Computed values

* WPb2 in P6422, No. 181: DFT-PBE volume of the conventional unit cell 203.3 Å³, number of atoms in the cell 9
* CdHgSnSiP4 in Ama2, No. 40: DFT-r2SCAN conventional cell volume 748.2 Å³, number of formula units Z 4, volume per atom 23.38 Å³
* SrCaCr2O5 in Pmmm, No. 47: DFT-PBEsol (remark: not the ground state) volume of the conventional unit cell 106.2 Å³, number of formula units Z 1
* W2IrPt in P4/mmm: DFT (LDA) unit cell volume 58.49 Å³, number of atoms in the cell 4
* Co3NiSn2 in P-3, No. 147: DFT-r2SCAN cell volume V 1019 Å³, number of atoms in the cell 66
* Li2NiF4 in Imma, No. 74: DFT-r2SCAN cell volume V (Z = 4) 281.7 Å³
* PbSnO3 in I4/mcm, No. 140: DFT-r2SCAN volume of the unit cell 270.5 Å³, number of formula units Z 4
* CdS in Cmc21, No. 36: Stillinger-Weber (force field) cell volume V 198.7 Å³, number of atoms in the cell 8
* rutile-type FeF2: DFT-PBEsol volume of the unit cell 71.83 Å³, number of formula units Z 2
* BaCdVO4 in I4mm, No. 107: CHGNet 0.3.0 (machine-learned potential) cell volume V (14 atoms) 197.6 Å³
* NbGeO4 in Cmmm: BEEF-vdW unit-cell volume 131.6 Å³, number of formula units Z 2
* LaTiO3 in I4/mcm, No. 140: DFT-PBE unit-cell volume 247.6 Å³, number of atoms in the cell 20, volume per atom 12.38 Å³
* Au2CuIn2 in C2/m, No. 12: DFT-r2SCAN (remark: doubtful: it relaxed to a cell whose proportions differ from the given one's by over 8%) conventional cell volume 187.1 Å³, number of formula units Z 2
* Cu5SnGe in P4/mmm, No. 123: DFT-r2SCAN unit-cell volume 100.5 Å³, number of formula units Z 1
* HfPtAl in P-62m, No. 189: r2SCAN+SOC cell volume (Z = 3) 156.2 Å³
* Ca3Zn2O5 in R-3m, No. 166: rigid-ion Morse (force field) unit-cell volume (hexagonal axes) 352.1 Å³, number of formula units Z 3, volume per atom 11.74 Å³
* LiZrCu4 in F-43m: PET-OMat-S (machine-learned potential) volume of the conventional unit cell 335.5 Å³, number of formula units Z 4
* Zn2VN3 in Cmc21: DFT-PBEsol volume of the unit cell 271.8 Å³, number of formula units Z 4
* Ti3Cd2C2 in R-3m: SCAN cell volume (hexagonal axes) 299.0 Å³, number of formula units Z 3
* LiTlS in P4/nmm, No. 129: DFT-r2SCAN conventional cell volume 133.3 Å³, number of atoms in the cell 6, volume per atom 22.22 Å³
* Ti2TaGe in Fm-3m, No. 225: rVV10 cell volume V 261.6 Å³, number of atoms in the cell 16
* CuBeO2 in P42/mmc: r2SCANh unit cell volume 69.04 Å³, number of formula units Z 2
* Cs2Ag2PbF6 in C2/m, No. 12: DFT-r2SCAN cell volume V (22 atoms) 467.5 Å³, volume per atom 21.25 Å³
* TiV2AlB4 in P63/mmc, No. 194: DFT-r2SCAN cell volume 158.1 Å³, number of atoms in the cell 16
* Tl4(OCN)Cl3 in P4mm, No. 99: DFT-r2SCAN unit cell volume (10 atoms) 246.6 Å³
* ZB GaAs: DFT-PBE conventional cell volume (8 atoms) 189.9 Å³
* Si3Ge5 in Amm2, No. 38: GFN1-xTB (tight binding) unit cell volume 392.7 Å³, number of formula units Z 2, volume per atom 24.55 Å³
* GaAlP2 in P3m1, No. 156: PBEsol+D3 volume of the conventional unit cell 81.17 Å³, number of formula units Z 1
* ZrTiV3Fe in R3m, No. 160: DFT-PBEsol volume of the unit cell (hexagonal axes, Z = 3) 261.4 Å³
* Sc3Ti2GeSi2 in Cmcm, No. 63: DFT-PBE volume of the conventional unit cell (32 atoms) 573.8 Å³
* Cs3KFeCrO8 in P3m1, No. 156: r2SCAN+U cell volume V (Z = 1) 282.9 Å³
* Y2AsBi in P4/mmm, No. 123: SevenNet-0 (machine-learned potential) unit-cell volume 114.8 Å³, number of atoms in the cell 4